Computed values

Task: estimate the r2SCAN+rVV10 result for cesium thulium sulfide (CsTmS2) [R-3m, no. 166].
Answer: E_f -2.2 eV atom⁻¹

Q: What does SevenNet-l3i5 (machine-learned potential) give for MgCu2Ga [P4/mmm] (remark: doubtful: it relaxed to a cell whose proportions differ from the given one's by over 8%)?
A: The E_f is -0.1 eV atom⁻¹.

Q: What does PBEsol give for gold silicide (Au2Si) [Fm-3m, no. 225]?
A: The E_f is 0.0 eV atom⁻¹.

Task: estimate the r2SCAN+rVV10 result for terbium magnesium indium chloride (TbMgInCl6) [P-31c, no. 163].
Answer: E_f -2.1 eV atom⁻¹

Task: estimate the r²SCAN result for TaNi9Ga2 [P4/mmm].
Answer: E_f -0.3 eV atom⁻¹

Q: What does r²SCAN give for CaAgIn intermetallic [Imm2, no. 44]?
A: The E_f is -0.5 eV atom⁻¹.

Task: estimate the r2SCAN+U result for lanthanum iron fluoride (LaFeF6) [R-3, no. 148].
Answer: E_f -3.5 eV atom⁻¹

Task: estimate the r2SCAN+rVV10 result for Ir(SO4)2 [C2/m, no. 12].
Answer: E_f -1.1 eV atom⁻¹